First-principles data

monoclinic Ga3InP3Sb in Cm, #8 / PBEsol / cell volume V 374.6 Å³ / number of formula units Z 2 / volume per atom 23.41 Å³
BaCaZnAs2 in Cmc21 / r2SCAN+rVV10 / cell volume V (Z = 4) 525.8 Å³
trigonal MoO2 in P-3m1, #164 / rev-vdW-DF2 / cell volume V (Z = 1) 34.74 Å³ / volume per atom 11.58 Å³
monoclinic SnZnF6 in Pm, #6 / r2SCAN+rVV10 / cell volume V (Z = 1) 99.67 Å³
tetragonal Bi3O2S2F in I4mm, #107 / r2SCAN+rVV10 / cell volume V (Z = 2) 301.0 Å³ / volume per atom 18.81 Å³
β-GaS in P63/mmc / PBE+D3(BJ) / cell volume V (Z = 4) 174.1 Å³
tetragonal AlHg2LiSe4 in I-4, #82 / PBEsol / cell volume V 407.5 Å³ / number of formula units Z 2 / volume per atom 25.47 Å³
hexagonal Laves phase Cr2Ta / MACE-MPA-0 (machine-learned potential) / cell volume V (12 atoms) 167.4 Å³ / volume per atom 13.95 Å³